| Compound | Space group | Functional | Result |
|---|---|---|---|
| Hf₅Sb₂V | I4/mcm, #140 | r²SCAN | mean Bader basin volume (Hf) 17.9 Å³; mean Bader basin volume (V) 19.0 Å³; mean Bader basin volume (Sb) 29.9 Å³ |
| FFr₂I | P4/nmm, #129 | r²SCAN+rVV10 | mean Bader basin volume (Fr) 43.6 Å³; mean Bader basin volume (I) 62.0 Å³; mean Bader basin volume (F) 17.6 Å³ |
| PbCdZnO4 | Imma | r²SCAN | mean Bader basin volume (Pb) 13.8 Å³; mean Bader basin volume (Cd) 13.6 Å³; mean Bader basin volume (Zn) 11.9 Å³; mean Bader basin volume (O) 13.8 Å³ |
| Hg₂Te₃Tl₆ | P-1, #2 | r²SCAN+rVV10 | mean Bader basin volume (Hg) 28.0 Å³; mean Bader basin volume (Tl) 30.6 Å³; mean Bader basin volume (Te) 39.7 Å³ |
| F₈K₂PbSr | P2/m, #10 | r²SCAN | mean Bader basin volume (K) 18.6 Å³; mean Bader basin volume (Sr) 17.1 Å³; mean Bader basin volume (Pb) 12.8 Å³; mean Bader basin volume (F) 15.4 Å³ |
| CaF₆SnZn | P312, #149 | r²SCAN | mean Bader basin volume (Ca) 11.8 Å³; mean Bader basin volume (Zn) 8.7 Å³; mean Bader basin volume (Sn) 20.5 Å³; mean Bader basin volume (F) 16.0 Å³ |
| PdN2Se | Cmcm | r²SCAN+rVV10 | mean Bader basin volume (Pd) 21.6 Å³; mean Bader basin volume (N) 18.7 Å³; mean Bader basin volume (Se) 28.0 Å³ |
| CuPdScY | Amm2, #38 | r²SCAN | mean Bader basin volume (Y) 16.2 Å³; mean Bader basin volume (Sc) 12.7 Å³; mean Bader basin volume (Pd) 27.9 Å³; mean Bader basin volume (Cu) 23.7 Å³ |
| AgSe₃TlU | Cmcm, #63 | r²SCAN+rVV10 | mean Bader basin volume (Tl) 29.6 Å³; mean Bader basin volume (Ag) 19.8 Å³; mean Bader basin volume (U) 20.6 Å³; mean Bader basin volume (Se) 30.2 Å³ |
| Mg₂PSe | Cmmm, #65 | r²SCAN | mean Bader basin volume (Mg) 6.5 Å³; mean Bader basin volume (P) 32.7 Å³; mean Bader basin volume (Se) 39.2 Å³ |
| Ge₃Pd₂Y₃ | Cmcm, #63 | r²SCAN | mean Bader basin volume (Y) 15.9 Å³; mean Bader basin volume (Pd) 22.7 Å³; mean Bader basin volume (Ge) 23.4 Å³ |
| SrGaAtO6 | P-31c | r²SCAN | mean Bader basin volume (Sr) 17.9 Å³; mean Bader basin volume (Ga) 7.0 Å³; mean Bader basin volume (At) 11.4 Å³; mean Bader basin volume (O) 15.6 Å³ |
| N₂SY₃ | P-3m1, #164 | r²SCAN | mean Bader basin volume (Y) 13.8 Å³; mean Bader basin volume (N) 16.9 Å³; mean Bader basin volume (S) 24.8 Å³ |
| Te₅Zn | Cmmm, #65 | r²SCAN+rVV10 | mean Bader basin volume (Zn) 15.3 Å³; mean Bader basin volume (Te) 32.7 Å³ |
| CsF₇Sc₂ | Cmmm, #65 | r²SCAN | mean Bader basin volume (Cs) 31.7 Å³; mean Bader basin volume (Sc) 8.1 Å³; mean Bader basin volume (F) 14.4 Å³ |
| BaGa4O7 | P63/m | r²SCAN | mean Bader basin volume (Ba) 24.8 Å³; mean Bader basin volume (Ga) 7.7 Å³; mean Bader basin volume (O) 13.7 Å³ |
| BaGeSe₃ | P2₁/c, #14 | r²SCAN+rVV10 | mean Bader basin volume (Ba) 28.5 Å³; mean Bader basin volume (Ge) 15.3 Å³; mean Bader basin volume (Se) 34.8 Å³ |
| FeMnO₆Sr₂ | Fm-3m, #225 | r²SCAN+U | mean Bader basin volume (Sr) 15.0 Å³; mean Bader basin volume (Mn) 6.6 Å³; mean Bader basin volume (Fe) 6.7 Å³; mean Bader basin volume (O) 11.8 Å³ |
| CuPd₃Zn | Cmcm, #63 | r²SCAN | mean Bader basin volume (Pd) 15.8 Å³; mean Bader basin volume (Cu) 10.9 Å³; mean Bader basin volume (Zn) 10.7 Å³ |
| Ca₂FeGa₄Ir₃ | P-4m2, #115 | r²SCAN | mean Bader basin volume (Ca) 13.1 Å³; mean Bader basin volume (Fe) 14.6 Å³; mean Bader basin volume (Ir) 25.9 Å³; mean Bader basin volume (Ga) 15.0 Å³ |
| BaCoGe₂Rh | I-4m2, #119 | r²SCAN | mean Bader basin volume (Ba) 26.1 Å³; mean Bader basin volume (Co) 14.6 Å³; mean Bader basin volume (Rh) 19.9 Å³; mean Bader basin volume (Ge) 21.2 Å³ |
| BaNiSr₂ | Pnna, #52 | r²SCAN | mean Bader basin volume (Ba) 43.5 Å³; mean Bader basin volume (Sr) 43.1 Å³; mean Bader basin volume (Ni) 47.0 Å³ |
| Cu₃Ge₄PdY₂ | P-4m2, #115 | r²SCAN | mean Bader basin volume (Y) 15.8 Å³; mean Bader basin volume (Pd) 19.5 Å³; mean Bader basin volume (Cu) 14.8 Å³; mean Bader basin volume (Ge) 19.0 Å³ |
| Ga₆Ru₅ | Immm, #71 | r²SCAN | mean Bader basin volume (Ru) 16.9 Å³; mean Bader basin volume (Ga) 12.3 Å³ |
| Ag3Au2In | C2/c | r²SCAN | mean Bader basin volume (Ag) 16.9 Å³; mean Bader basin volume (Au) 20.7 Å³; mean Bader basin volume (In) 17.1 Å³ |
| Na₂O₆Si₂Zn | Fdd2, #43 | r²SCAN | mean Bader basin volume (Na) 8.6 Å³; mean Bader basin volume (Zn) 10.6 Å³; mean Bader basin volume (Si) 2.9 Å³; mean Bader basin volume (O) 17.5 Å³ |
| Zr4Ga3Ge | Pmm2 | r²SCAN | mean Bader basin volume (Zr) 16.3 Å³; mean Bader basin volume (Ga) 21.5 Å³; mean Bader basin volume (Ge) 23.2 Å³ |
| Ag₄AlSr₂Zn₃ | P-4m2, #115 | r²SCAN | mean Bader basin volume (Sr) 19.9 Å³; mean Bader basin volume (Ag) 26.3 Å³; mean Bader basin volume (Zn) 18.9 Å³; mean Bader basin volume (Al) 15.9 Å³ |
| AgGdMg | P-62m, #189 | r²SCAN | mean Bader basin volume (Gd) 21.8 Å³; mean Bader basin volume (Mg) 9.7 Å³; mean Bader basin volume (Ag) 40.2 Å³ |
| Ca5PaN5 | C2/m | r²SCAN | mean Bader basin volume (Ca) 14.1 Å³; mean Bader basin volume (Pa) 17.2 Å³; mean Bader basin volume (N) 19.3 Å³ |
| K₂MoO₆U | I4/mmm, #139 | r²SCAN+U | mean Bader basin volume (K) 16.8 Å³; mean Bader basin volume (U) 14.1 Å³; mean Bader basin volume (Mo) 10.5 Å³; mean Bader basin volume (O) 13.7 Å³ |
| Cu10Co4MnSn5S20 | I-4 | r²SCAN | mean Bader basin volume (Cu) 13.8 Å³; mean Bader basin volume (Co) 12.9 Å³; mean Bader basin volume (Mn) 13.7 Å³; mean Bader basin volume (Sn) 18.6 Å³; mean Bader basin volume (S) 24.4 Å³ |